r2SCAN+rVV10 predicts that K2YNpTe4 [P2/m] has a mean electron mass of 0.58 electron masses.
DFT (r2SCAN) gives VFeRhZn [F-43m] a shear modulus of 69.7 GPa, a Young's modulus of 185 GPa, a Poisson ratio of 0.33, a density of 8.93 g/cm³, a hydrostatic bulk modulus of 177 GPa and a universal anisotropy index of 1.3.
r2SCAN+rVV10 gives BiScS2 [P2/c] a unscreened plasma energy of free electrons of 4.19 eV, a least unscreened plasma energy over polarisations of 0.79 eV, a lowest plasmon of 7.40 eV, a sunlight absorbed by an opaque piece of 55 %, a daylight through a 10 nm film of 38 % and a width of hyperbolic range of 1.16 eV.
MACE-MPA-0 (machine-learned potential) predicts that Pr2PdZnO6 [R-3] has an energy of formation of -2.23 eV per atom.
MACE-MPA-0 (machine-learned potential) predicts that a substitutional Bi impurity at the Ga site in Ga2Se2Te [I41md] (substituted fraction x = 1/16) has a substitution energy of 1.36 eV.
DFT (r2SCAN) predicts that SnTa4O11 [P2/c] has a bulk modulus of 130 GPa.
r2SCAN with spin–orbit coupling predicts that MnV2S4 [C2/m] has a spin magnetisation of 0.10 T.
PET-MAD-S 1.6 (machine-learned potential) gives Cu4AlSn [F-43m] a lowest optical phonon at the zone centre (negative if imaginary) of 32.48 cm⁻¹.
DFT (r2SCAN) predicts that KSbSe2 [P-1] has a calculated band gap of 1.73 eV.
r2SCAN+rVV10 gives C12H16K2MgN12O16 [C2/m] a nearest neighbours (O–H) of 0.98 Å, a nearest neighbours (N–H) of 1.03 Å, a nearest neighbours (C–O) of 1.22 Å, a nearest neighbours (C–N) of 1.35 Å, a nearest neighbours (Mg–O) of 2.10 Å and a nearest neighbours (K–O) of 2.78 Å.
r2SCAN+rVV10 gives C20H13BrO2S [P-1] a mean Bader basin volume (C) of 10.9 Å³, a mean Bader basin volume (H) of 6.4 Å³, a mean Bader basin volume (O) of 16.3 Å³, a mean Bader basin volume (S) of 15.4 Å³ and a mean Bader basin volume (Br) of 35.5 Å³.
hybrid DFT (HSE06) gives PdPtBr6 [R-3] (remark: doubtful: a missing or small moment may come from starting with too little spin, or none) a density of states within about 0.2 eV of the Fermi level of 0.613 states/eV per atom.